Computed values

Mg2CdS3 (space group Fdd2), Li on Cd's site / r2SCAN with HSE06 band edges / transition level above valence band (0/-1) 1.04 eV / transition level below conduction band (0/-1) 2.53 eV